formula & symmetry & method & theoretical band gap [eV] \\
\hline
NaAuS & Cmcm & HSE06 hybrid DFT & 3.0 \\